First-principles data

## Cs2RbMnF6 (#87)
r2SCAN+U results
average net Bader charge per Cs atom: 0.92 e
average net Bader charge per Rb atom: 0.90 e
average net Bader charge per Mn atom: 2.04 e
average net Bader charge per F atom: -0.80 e

## TbPdIn (#189)
r2SCAN results
average net Bader charge per Tb atom: 1.55 e
average net Bader charge per Pd atom: -1.34 e
average net Bader charge per In atom: -0.21 e

## Zr6CN (#163)
r2SCAN results
average net Bader charge per Zr atom: 0.73 e
average net Bader charge per C atom: -2.35 e
average net Bader charge per N atom: -2.01 e

## Ag2ZnGa2 (#36)
r2SCAN results
average net Bader charge per Ag atom: -0.21 e
average net Bader charge per Zn atom: 0.23 e
average net Bader charge per Ga atom: 0.09 e